Compound, Symmetry, Method, Result, experimental value
rhombohedral PdBa₂Si, "R3m, No. 160", r2SCAN+rVV10, shear modulus G 6 GPa; E 16 GPa, -
hexagonal MnZrSi, "P6̄2m, No. 189", DFT (r2SCAN), shear modulus G 88 GPa; E 215 GPa, -
CrNiAl2, P4/mmm, DFT (r2SCAN), shear modulus G 77.2 GPa; E 192 GPa; Poisson's ratio 0.24; theoretical density 5.31 g/cm³; B 124 GPa; universal anisotropic index 4.0, -
hexagonal Pd₆SiAs₂, "P6̄2m, No. 189", DFT (r2SCAN), shear modulus G 36.5 GPa; E 102 GPa; Poisson's ratio 0.40; theoretical density 10 g/cm³; B 162 GPa; universal anisotropic index 0.59, -
Sc4CoRh2Pd, R-3m, DFT (r2SCAN), shear modulus G 55.8 GPa; E 146 GPa; Poisson's ratio 0.31; theoretical density 6.84 g/cm³; B 127 GPa; universal anisotropic index 0.00, -
monoclinic MoTiZrO₆, "Pc, No. 7", r2SCAN+U, shear modulus G 100 GPa; E 262 GPa; Poisson's ratio 0.30; theoretical density 5.25 g/cm³; B 221 GPa; universal anisotropic index 1.6, -
Ba2Au3Zn4Sn, P-4m2, DFT (r2SCAN), shear modulus G 16.3 GPa; E 45.0 GPa; Poisson's ratio 0.38; theoretical density 8.91 g/cm³; B 61.6 GPa; universal anisotropic index 1.1, -
tetragonal Sn₂Mg₂SrO₇, "I4/mmm, No. 139", DFT (r2SCAN), shear modulus G 91.8 GPa; E 230 GPa; Poisson's ratio 0.26; theoretical density 5.58 g/cm³; B 156 GPa; universal anisotropic index 0.07, -
tetragonal TiNdLiO₄, "P4/nmm, No. 129", DFT (r2SCAN), shear modulus G 62.8 GPa; E 163 GPa; Poisson's ratio 0.30; theoretical density 5.22 g/cm³; B 130 GPa; universal anisotropic index 1.6, -
ZnInGa3, I4mm, DFT (r2SCAN), shear modulus G 18.7 GPa; E 50.7 GPa; Poisson's ratio 0.35; theoretical density 6.65 g/cm³; B 56.4 GPa; universal anisotropic index 0.74, -
orthorhombic Co₅Mn₃, "Cmmm, No. 65", DFT (r2SCAN), shear modulus G 115 GPa; E 288 GPa; Poisson's ratio 0.25; theoretical density 8.22 g/cm³; B 193 GPa; universal anisotropic index 0.33, -
Mo3TcC2, Pc, DFT (r2SCAN), shear modulus G 141.8 GPa; E 369 GPa, -
orthorhombic Bi₂PdCs₂, "Cmcm, No. 63", r2SCAN+rVV10, shear modulus G 8.2 GPa; E 21.2 GPa; Poisson's ratio 0.29; theoretical density 6.58 g/cm³; B 16.5 GPa; universal anisotropic index 0.58, -
Mn2Co3Ge, Cmmm, DFT (r2SCAN), shear modulus G 106 GPa; E 266 GPa; Poisson's ratio 0.25; theoretical density 8.55 g/cm³; B 178 GPa; universal anisotropic index 0.43, -
triclinic MnC₁₂N₄H₈Se₂Cl₂, "P1̄, No. 2", r2SCAN+rVV10, shear modulus G 8.1 GPa; E 21.0 GPa; Poisson's ratio 0.30; theoretical density 2.34 g/cm³; B 16.2 GPa; universal anisotropic index 2.6, -
tetragonal Fe₅VHf₂B₂, "P4/mbm, No. 127", DFT (r2SCAN), shear modulus G 154 GPa; E 381 GPa; Poisson's ratio 0.24; theoretical density 10.5 g/cm³; B 239 GPa, -
orthorhombic Cu₅RbS₃, "Pmma, No. 51", r2SCAN+rVV10, shear modulus G 14 GPa; E 38 GPa, -
orthorhombic ZnFr₂S₂, "Ibam, No. 72", r2SCAN+rVV10, shear modulus G 8.0 GPa; E 21.7 GPa; Poisson's ratio 0.36; theoretical density 5.82 g/cm³; B 24.4 GPa; universal anisotropic index 5.6, -
TiMnCo4, F-43m, DFT (r2SCAN), shear modulus G 53.9 GPa; E 147 GPa; Poisson's ratio 0.36; theoretical density 7.65 g/cm³; B 174 GPa; universal anisotropic index 1.4, -
hexagonal GaSbSiSe₂, "P6₃mc, No. 186", r2SCAN+rVV10, shear modulus G 22 GPa; E 56 GPa, -
tetragonal Bi₂Pt₇MgP₂, "I4/mmm, No. 139", DFT (r2SCAN), shear modulus G 52.2 GPa; E 140 GPa; Poisson's ratio 0.34; theoretical density 13.7 g/cm³; B 145 GPa; universal anisotropic index 0.69, -
hexagonal Ni₆HfSi₄, "P6̄m2, No. 187", DFT (r2SCAN), shear modulus G 84.1 GPa; E 222 GPa; Poisson's ratio 0.32; theoretical density 8.12 g/cm³; B 207 GPa; universal anisotropic index 0.13, -
monoclinic Ge₂MoO₆, "C2/c, No. 15", r2SCAN+U, shear modulus G 50 GPa; E 125 GPa, -
tetragonal NaRbO, "P4/nmm, No. 129", DFT (r2SCAN), shear modulus G 18 GPa; E 47 GPa, -
rhombohedral NbMgO₃, "R3̄, No. 148", DFT (r2SCAN), shear modulus G 82 GPa; E 213 GPa, -
tetragonal GaZn₂Ir₄Zr, "P4/mmm, No. 123", DFT (r2SCAN), shear modulus G 95.7 GPa; E 252 GPa; Poisson's ratio 0.32; theoretical density 15.1 g/cm³; B 231 GPa; universal anisotropic index 0.40, -
hexagonal Ir₃LaGe₂, "P6/mmm, No. 191", r2SCAN+rVV10, shear modulus G 107 GPa; E 273 GPa, -
monoclinic RuAlO₄, "P2₁/c, No. 14", DFT (r2SCAN), shear modulus G 116 GPa; E 299 GPa; Poisson's ratio 0.29; theoretical density 5.43 g/cm³; B 232 GPa; universal anisotropic index 2.1, -
monoclinic ZnRh₂, "Cm, No. 8", DFT (r2SCAN), shear modulus G 85.1 GPa; E 226 GPa; Poisson's ratio 0.33; theoretical density 11 g/cm³; B 216 GPa; universal anisotropic index 0.25, -
orthorhombic SnMn₂S₄, "Cmmm, No. 65", DFT (r2SCAN), shear modulus G 36.8 GPa; E 91.5 GPa; Poisson's ratio 0.24; theoretical density 4.21 g/cm³; B 58.3 GPa; universal anisotropic index 0.20, SnMn2S4 (tetragonal): density = 4.15 g/cm³ (calculated from X-ray cell)
tetragonal Ag₃SrBa₂, "P4/mmm, No. 123", DFT (r2SCAN), shear modulus G 12.7 GPa; E 33.0 GPa; Poisson's ratio 0.30; theoretical density 5.84 g/cm³; B 27.2 GPa; universal anisotropic index 0.00, -
tetragonal Au₂Pd, "I4/mmm, No. 139", DFT (r2SCAN), shear modulus G 28.0 GPa; E 79.5 GPa; Poisson's ratio 0.42; theoretical density 16.7 g/cm³; B 163 GPa; universal anisotropic index 3.6, -